DFT results

Crystal, Space group, Method, Result
Ag2RhLa8, No. 12, r²SCAN, principal EFG component V_zz at the Rh site 17.7 ×10²¹ V/m²; (V_xx − V_yy)/V_zz at the Rh site 0.65; principal EFG component V_zz at the Ag site 5.18 ×10²¹ V/m²; (V_xx − V_yy)/V_zz at the Ag site 0.14
Ba2MnO6H6, No. 14, r2SCAN+U, principal EFG component V_zz at the Ba site 4.90 ×10²¹ V/m²; (V_xx − V_yy)/V_zz at the Ba site 0.71; magnitude of e²qQ/h at the Ba site 28.0 MHz; frequency of the uppermost Ba NQR line 15.1 MHz; principal EFG component V_zz at the Mn site 5.60 ×10²¹ V/m²; (V_xx − V_yy)/V_zz at the Mn site 0.40
Au2Pd3Ge, No. 65, r²SCAN, principal EFG component V_zz at the Ge site -2.85 ×10²¹ V/m²; (V_xx − V_yy)/V_zz at the Ge site 0.51; magnitude of e²qQ/h at the Ge site 13.5 MHz; frequency of the uppermost Ge NQR line 2.20 MHz
Ru6ScGe6, No. 191, r²SCAN, principal EFG component V_zz at the Sc site -2.26 ×10²¹ V/m²; (V_xx − V_yy)/V_zz at the Sc site 0.00; magnitude of e²qQ/h at the Sc site 12.0 MHz; frequency of the uppermost Sc NQR line 2.57 MHz; principal EFG component V_zz at the Ru site 4.60 ×10²¹ V/m²; (V_xx − V_yy)/V_zz at the Ru site 0.90
Hf3Sc2Si4, No. 14, r²SCAN, principal EFG component V_zz at the Sc site -1.53 ×10²¹ V/m²; (V_xx − V_yy)/V_zz at the Sc site 0.93; magnitude of e²qQ/h at the Sc site 8.12 MHz; frequency of the uppermost Sc NQR line 1.58 MHz
Al5NiMnZr, No. 107, r²SCAN, principal EFG component V_zz at the Zr site 0.25 ×10²¹ V/m²; (V_xx − V_yy)/V_zz at the Zr site 0.00; magnitude of e²qQ/h at the Zr site 1.05 MHz; frequency of the uppermost Zr NQR line 0.314 MHz; principal EFG component V_zz at the Mn site -1.37 ×10²¹ V/m²; (V_xx − V_yy)/V_zz at the Mn site 0.00
K2CaZr(C2O4)4·8H2O, No. 82, r2SCAN+rVV10, principal EFG component V_zz at the Ca site 0.74 ×10²¹ V/m²; (V_xx − V_yy)/V_zz at the Ca site 0.00; magnitude of e²qQ/h at the Ca site 0.729 MHz; frequency of the uppermost Ca NQR line 0.156 MHz; principal EFG component V_zz at the Zr site -1.31 ×10²¹ V/m²; (V_xx − V_yy)/V_zz at the Zr site 0.00
PdRu2V, No. 123, r²SCAN, principal EFG component V_zz at the V site -0.91 ×10²¹ V/m²; (V_xx − V_yy)/V_zz at the V site 0.00; magnitude of e²qQ/h at the V site 1.15 MHz; frequency of the uppermost V NQR line 0.246 MHz; principal EFG component V_zz at the Ru site -1.00 ×10²¹ V/m²; (V_xx − V_yy)/V_zz at the Ru site 0.00
PtCaSr2, No. 63, r2SCAN+rVV10, principal EFG component V_zz at the Sr site 2.79 ×10²¹ V/m²; (V_xx − V_yy)/V_zz at the Sr site 0.22; magnitude of e²qQ/h at the Sr site 20.6 MHz; frequency of the uppermost Sr NQR line 3.42 MHz; principal EFG component V_zz at the Ca site 2.69 ×10²¹ V/m²; (V_xx − V_yy)/V_zz at the Ca site 0.31
Pt5ZnTe, P4/mmm, r²SCAN, principal EFG component V_zz at the Zn site -0.50 ×10²¹ V/m²; (V_xx − V_yy)/V_zz at the Zn site 0.00; magnitude of e²qQ/h at the Zn site 1.48 MHz; frequency of the uppermost Zn NQR line 0.443 MHz; (V_xx − V_yy)/V_zz at the Te site 0.00
Pd3La2, No. 64, r²SCAN, principal EFG component V_zz at the La site -5.11 ×10²¹ V/m²; (V_xx − V_yy)/V_zz at the La site 0.79; magnitude of e²qQ/h at the La site 25.4 MHz; frequency of the uppermost La NQR line 5.09 MHz
GaAu2Ca, No. 194, r²SCAN, principal EFG component V_zz at the Ca site -0.85 ×10²¹ V/m²; (V_xx − V_yy)/V_zz at the Ca site 0.00; magnitude of e²qQ/h at the Ca site 0.837 MHz; frequency of the uppermost Ca NQR line 0.179 MHz; principal EFG component V_zz at the Ga site 9.63 ×10²¹ V/m²; (V_xx − V_yy)/V_zz at the Ga site 0.00
Zn7NiSr2, No. 115, r²SCAN, principal EFG component V_zz at the Sr site -0.24 ×10²¹ V/m²; (V_xx − V_yy)/V_zz at the Sr site 0.86; magnitude of e²qQ/h at the Sr site 1.77 MHz; frequency of the uppermost Sr NQR line 0.277 MHz; principal EFG component V_zz at the Ni site 0.39 ×10²¹ V/m²; (V_xx − V_yy)/V_zz at the Ni site 0.00
ThBa3S7, No. 44, r2SCAN+rVV10, principal EFG component V_zz at the Th site -13.2 ×10²¹ V/m²; (V_xx − V_yy)/V_zz at the Th site 0.79; magnitude of e²qQ/h at the Th site 994 MHz; frequency of the uppermost Th NQR line 272 MHz
V-phase Al5Cu6Mg2, -, r²SCAN, principal EFG component V_zz at the Mg site -1.49 ×10²¹ V/m²; (V_xx − V_yy)/V_zz at the Mg site 0.25; magnitude of e²qQ/h at the Mg site 7.17 MHz; frequency of the uppermost Mg NQR line 2.13 MHz
Sr3Se2S, No. 71, r2SCAN+rVV10, principal EFG component V_zz at the Se site 0.57 ×10²¹ V/m²; (V_xx − V_yy)/V_zz at the Se site 0.12; principal EFG component V_zz at the S site -0.52 ×10²¹ V/m²; (V_xx − V_yy)/V_zz at the S site 0.58; magnitude of e²qQ/h at the S site 0.867 MHz; frequency of the uppermost S NQR line 0.458 MHz
V2CP MAX phase, -, r²SCAN, principal EFG component V_zz at the P site -3.34 ×10²¹ V/m²; (V_xx − V_yy)/V_zz at the P site 0.00
ZnRh2Ca2, No. 15, r²SCAN, principal EFG component V_zz at the Ca site 2.94 ×10²¹ V/m²; (V_xx − V_yy)/V_zz at the Ca site 0.65; magnitude of e²qQ/h at the Ca site 2.90 MHz; frequency of the uppermost Ca NQR line 0.594 MHz; principal EFG component V_zz at the Rh site -7.41 ×10²¹ V/m²; (V_xx − V_yy)/V_zz at the Rh site 0.27
NaRb4F6, No. 167, r²SCAN, principal EFG component V_zz at the Na site -0.06 ×10²¹ V/m²; (V_xx − V_yy)/V_zz at the Na site 0.00; magnitude of e²qQ/h at the Na site 0.150 MHz; frequency of the uppermost Na NQR line 0.075 MHz; principal EFG component V_zz at the F site 7.12 ×10²¹ V/m²; (V_xx − V_yy)/V_zz at the F site 0.08
BiTlSiS4, No. 14, r2SCAN+rVV10, principal EFG component V_zz at the Tl site 6.65 ×10²¹ V/m²; (V_xx − V_yy)/V_zz at the Tl site 0.29; principal EFG component V_zz at the Bi site 9.58 ×10²¹ V/m²; (V_xx − V_yy)/V_zz at the Bi site 0.96; magnitude of e²qQ/h at the Bi site 97.7 MHz; frequency of the uppermost Bi NQR line 15.0 MHz
ordered NiSb0.5As0.5, No. 57, r²SCAN, principal EFG component V_zz at the Sb site 9.53 ×10²¹ V/m²; (V_xx − V_yy)/V_zz at the Sb site 0.29; magnitude of e²qQ/h at the Sb site 125 MHz; frequency of the uppermost Sb NQR line 36.9 MHz; principal EFG component V_zz at the As site 3.58 ×10²¹ V/m²; (V_xx − V_yy)/V_zz at the As site 0.09
tantalum triselenide, No. 11, r2SCAN+rVV10, principal EFG component V_zz at the Ta site 16.4 ×10²¹ V/m²; (V_xx − V_yy)/V_zz at the Ta site 0.26; magnitude of e²qQ/h at the Ta site 1260 MHz; frequency of the uppermost Ta NQR line 268 MHz
ZnCuNiBa, No. 160, r²SCAN, principal EFG component V_zz at the Ba site -15.1 ×10²¹ V/m²; (V_xx − V_yy)/V_zz at the Ba site 0.00; magnitude of e²qQ/h at the Ba site 86.2 MHz; frequency of the uppermost Ba NQR line 43.1 MHz; principal EFG component V_zz at the Ni site 4.12 ×10²¹ V/m²; (V_xx − V_yy)/V_zz at the Ni site 0.00
MgSrAsF, No. 129, r²SCAN, principal EFG component V_zz at the F site -0.39 ×10²¹ V/m²; (V_xx − V_yy)/V_zz at the F site 0.00
InGeF5, No. 12, r2SCAN+rVV10, principal EFG component V_zz at the In site -2.20 ×10²¹ V/m²; (V_xx − V_yy)/V_zz at the In site 0.04; magnitude of e²qQ/h at the In site 41.0 MHz; frequency of the uppermost In NQR line 6.83 MHz; principal EFG component V_zz at the Ge site -9.91 ×10²¹ V/m²; (V_xx − V_yy)/V_zz at the Ge site 0.51
AlPtEr, No. 62, r²SCAN, principal EFG component V_zz at the Al site -1.20 ×10²¹ V/m²; (V_xx − V_yy)/V_zz at the Al site 0.73; magnitude of e²qQ/h at the Al site 4.24 MHz; frequency of the uppermost Al NQR line 1.17 MHz
Zn4AuLa, No. 63, r²SCAN, principal EFG component V_zz at the La site -10.3 ×10²¹ V/m²; (V_xx − V_yy)/V_zz at the La site 0.47; magnitude of e²qQ/h at the La site 51.2 MHz; frequency of the uppermost La NQR line 10.7 MHz
Sr2SnVO6, P21/c, r2SCAN+U, principal EFG component V_zz at the Sr site -3.44 ×10²¹ V/m²; (V_xx − V_yy)/V_zz at the Sr site 0.38; magnitude of e²qQ/h at the Sr site 25.3 MHz; frequency of the uppermost Sr NQR line 4.18 MHz; principal EFG component V_zz at the Sn site 8.15 ×10²¹ V/m²; (V_xx − V_yy)/V_zz at the Sn site 0.23
Zr2HfSe6, No. 164, r2SCAN+rVV10, principal EFG component V_zz at the Hf site -4.53 ×10²¹ V/m²; (V_xx − V_yy)/V_zz at the Hf site 0.00; magnitude of e²qQ/h at the Hf site 369 MHz; frequency of the uppermost Hf NQR line 79.1 MHz; principal EFG component V_zz at the Zr site -2.35 ×10²¹ V/m²; (V_xx − V_yy)/V_zz at the Zr site 0.00
C8H18MnN16O6, No. 2, r2SCAN+rVV10, principal EFG component V_zz at the Mn site 1.40 ×10²¹ V/m²; (V_xx − V_yy)/V_zz at the Mn site 0.71; magnitude of e²qQ/h at the Mn site 11.2 MHz; frequency of the uppermost Mn NQR line 3.10 MHz
spinel monocalcium ferrite, -, r2SCAN+U, principal EFG component V_zz at the Ca site 0.41 ×10²¹ V/m²; (V_xx − V_yy)/V_zz at the Ca site 0.09; magnitude of e²qQ/h at the Ca site 0.407 MHz; frequency of the uppermost Ca NQR line 0.087 MHz; principal EFG component V_zz at the Fe site -4.66 ×10²¹ V/m²; (V_xx − V_yy)/V_zz at the Fe site 0.11
WTaSi4, No. 12, r²SCAN, principal EFG component V_zz at the Ta site -11.3 ×10²¹ V/m²; (V_xx − V_yy)/V_zz at the Ta site 0.90; magnitude of e²qQ/h at the Ta site 862 MHz; frequency of the uppermost Ta NQR line 169 MHz; principal EFG component V_zz at the W site -9.63 ×10²¹ V/m²; (V_xx − V_yy)/V_zz at the W site 0.87